First-principles data

GeSiTa2 in P2/m, monoclinic
functional: HSE06 hybrid DFT
cell volume: 64.52 Å³
number of formula units Z: 1
volume per atom: 16.13 Å³

CoRhPt4 in Cmmm
functional: LAK
remark: doubtful
cell volume (12 atoms): 183.9 Å³

Cl6IrTl3 in P21/c, monoclinic
functional: r2SCAN+rVV10
cell volume: 547.4 Å³
number of atoms in the cell: 20
volume per atom: 27.37 Å³

GeSi in Pmma, orthorhombic
functional: DFT-LDA
cell volume (4 atoms): 84.80 Å³